First-principles data

| Formula | Symmetry | Functional | Result |
|---|---|---|---|
| BaGa2SeSTe2 | Ama2 | DFT (r2SCAN) | unit cell volume (Z = 4) 906.6 Å³; volume per atom 32.38 Å³ |
| Zn2AsP | Pca21 | r2SCAN+rVV10 | unit cell volume 288.6 Å³; number of formula units Z 4; volume per atom 18.04 Å³ |
| Sc3As2S | P-3m1 | DFT (r2SCAN) | unit cell volume (Z = 1) 117.6 Å³; volume per atom 19.60 Å³ |
| Hf4Zr3Ti3CuRh | R3m | PET-OMAD-S (machine-learned potential) | unit cell volume (hexagonal axes, 36 atoms) 683.0 Å³; volume per atom 18.97 Å³ |
| SrPbZn2O2S2 | P3m1 | r2SCAN+rVV10 | unit cell volume (Z = 1) 152.7 Å³ |
| AlBiCl6 | P312 | HSE06+D3 | unit cell volume 226.5 Å³; number of atoms in the cell 8; volume per atom 28.31 Å³ |
| La4GeAsTe2 | P2/m | DFT-PBEsol | unit cell volume (8 atoms) 247.4 Å³; volume per atom 30.92 Å³ |
| CsCuF6 | R-3 | PET-OMAD-S (machine-learned potential) | unit cell volume (hexagonal axes) 396.9 Å³; number of atoms in the cell 24 |
| In2Ga2Al3P7 | I-4m2 | SevenNet-l3i5 (machine-learned potential) | unit cell volume (28 atoms) 626.4 Å³ |
| Zn4HfSnO8 | F-43m | DFT-PBE | unit cell volume 673.9 Å³; number of atoms in the cell 56; volume per atom 12.03 Å³ |
| Pt2Si | I4/mmm | MS-B86bl | unit cell volume (6 atoms) 91.65 Å³ |
| NbWC2 | P4/mmm | PET-MAD-S 1.6 (machine-learned potential) | unit cell volume 43.28 Å³; number of formula units Z 1 |
| B19 TiPd | Pmma | DFT (r2SCAN) | unit cell volume (4 atoms) 61.75 Å³ |
| GaSiSb | P-3m1 | MS1 | unit cell volume 154.7 Å³; number of atoms in the cell 6; volume per atom 25.78 Å³ |
| Ta2AgAl | I4/mmm | hybrid DFT (HSE06) | unit cell volume 135.5 Å³; number of atoms in the cell 8; volume per atom 16.94 Å³ |
| TmLu3Al8 | R3m | DFT (r2SCAN) | unit cell volume (hexagonal axes, Z = 3) 689.4 Å³ |